Computed values

monolayer MoSSe (S side down) on Tl(0001) was studied in r2SCAN+rVV10 with HSE06 band edges (remark: this method failed a lab check: a barrier's change between two contacts, against spectra), where its electron barrier equals 0.176 eV and its hole barrier equals 1.771 eV.

R-3c Ti2O3(01-12) on P63mc AlN(11-20) was studied in r2SCAN+rVV10 with HSE06 band edges (remark: this method failed a lab check: a barrier's change between two metals on one substrate), where its electron barrier equals 2.13 eV and its hole barrier equals 3.52 eV.

Within r2SCAN+rVV10 with HSE06 band edges, tungsten mononitride (0001) (P-6m2) on Ag2BaS2 (0001) (P-3m1), fit 2 (remark: this method failed a lab check: a barrier's change between two metals on one substrate) is found to have an electron barrier of 0.173 eV and a hole barrier of 1.81 eV.

Within r2SCAN+rVV10 with HSE06 band edges, trivanadium silicide (100) (Pm-3n) on CsAuCl3 (001) (I4/mmm) (remark: this method failed a lab check: a barrier's change between two metals on one substrate) is found to have an electron barrier of 0.50 eV and a hole barrier of 0.34 eV.

titanium on beryllium telluride (110) was studied in r2SCAN with HSE06 band edges (remark: this method failed a lab check: a barrier's change between two contacts on one III–V crystal; this method failed a lab check: a barrier's change between two nitrides or other such compounds on Si or Ge), where its electron barrier equals 1.36 eV and its hole barrier equals 1.05 eV.

scandium phosphide on aluminum antimonide (001) was studied in r2SCAN with HSE06 band edges (remark: this method failed its lab check), where its electron barrier equals 0.88 eV and its hole barrier equals 0.69 eV.

P6222 TaGe2(0001) on P63/mmc BaAgSb(0001) was studied in r2SCAN+rVV10 with HSE06 band edges (remark: this method failed a lab check: a barrier's change between two metals on one substrate), where its electron barrier equals 0.79 eV and its hole barrier equals -0.43 eV.

the ruthenium aluminide (110)/fluorite-structured strontium fluoride (111) interface was studied in r2SCAN+rVV10 with HSE06 band edges, where its electron barrier equals 3.26 eV.

HfGe on zinc oxide (0001) was studied in r2SCAN with HSE06 band edges (remark: this method failed its lab check), where its electron barrier equals -0.95 eV and its hole barrier equals 3.45 eV.

Within r2SCAN+rVV10 with HSE06 band edges, 1L WSSe (S side down) on a tantalum carbide (100) electrode (remark: this method failed a lab check: a barrier's change between two contacts, against spectra) is found to have an electron barrier of 0.185 eV and a hole barrier of 1.74 eV.

Cmcm YSi(111) on P21/c Bi2O3(010) was studied in r2SCAN+rVV10 with HSE06 band edges (remark: this method failed a lab check: a barrier's change between two metals on one substrate), where its electron barrier equals 0.941 eV and its hole barrier equals 2.12 eV.

Fm-3m Rh(110) on P42/mnm SnO2(100) was studied in r2SCAN+rVV10 with HSE06 band edges (remark: this method failed a lab check: a barrier's change between two metals on one substrate), where its electron barrier equals 0.309 eV and its hole barrier equals 2.54 eV.

Within r2SCAN+rVV10 with HSE06 band edges, actinium (110) (Fm-3m) on boron arsenide (110) (F-43m), fit 3 (remark: this method failed a lab check: a barrier's change between two metals on one substrate) is found to have an electron barrier of 1.29 eV and a hole barrier of 0.465 eV.

nickel disilicide on zinc sulfide (110) was studied in r2SCAN with HSE06 band edges (remark: this method failed a lab check: a barrier's change between two contacts on one III–V crystal; this method failed a lab check: a barrier's change between two nitrides or other such compounds on Si or Ge), where its electron barrier equals 1.70 eV and its hole barrier equals 1.66 eV.

titanium aluminide (110) (P4/mmm) on lanthanum oxyselenide (01-11) (P-3m1) was studied in r2SCAN+rVV10 with HSE06 band edges (remark: this method failed a lab check: a barrier's change between two metals on one substrate), where its electron barrier equals 0.87 eV and its hole barrier equals 2.39 eV.

Within r2SCAN+rVV10 with HSE06 band edges, copper dialuminide (211) (I4/mcm) on CdZnTe2 (100) (P-4m2) [zincblende (110)] (remark: this method failed a lab check: a barrier's change between two metals on one substrate) is found to have an electron barrier of 0.720 eV and a hole barrier of 0.809 eV.

Ag(111) on Si-ended La2SiO5(010) (X1 oxyorthosilicate structure) was studied in r2SCAN+rVV10 with HSE06 band edges, where its electron barrier equals 2.51 eV.

Ta2Se on H-terminated diamond(001) was studied in r2SCAN with HSE06 band edges (remark: this method failed its lab check), where its electron barrier equals 4.89 eV and its hole barrier equals 0.40 eV.

molybdenum diboride (10-14) (R-3m) on zinc sulfide (10-10) (P63mc) [4H polytype] was studied in r2SCAN+rVV10 with HSE06 band edges (remark: this method failed a lab check: a barrier's change between two metals on one substrate), where its electron barrier equals 1.51 eV and its hole barrier equals 1.93 eV.

lithium (100) (Im-3m) on lanthanum borate (101) (Pnma) was studied in r2SCAN+rVV10 with HSE06 band edges (remark: this method failed a lab check: a barrier's change between two metals on one substrate), where its electron barrier equals 1.12 eV and its hole barrier equals 5.61 eV.

Within r2SCAN+rVV10 with HSE06 band edges, Nb2Se (001) (C2/m) on BaMg2P2 (10-11) (P-3m1) (remark: this method failed a lab check: a barrier's change between two metals on one substrate) is found to have an electron barrier of 0.791 eV and a hole barrier of 0.965 eV.

the bismuth (0001)/Ti-terminated tetragonal perovskite-structured lead titanate (100) interface was studied in r2SCAN+rVV10 with HSE06 band edges, where its electron barrier equals 1.54 eV.

copper disulfide on aluminum nitride (000-1) was studied in r2SCAN with HSE06 band edges (remark: this method failed its lab check), where its electron barrier equals 3.44 eV and its hole barrier equals 2.17 eV.

the gallium nitride/a-Lu0.8Sc0.2O1.5 interface was studied in r2SCAN with hybrid band edges (remark: a learned potential made the glass; this method failed a lab check: barrier for electrons), where its electron barrier equals 1.215 eV.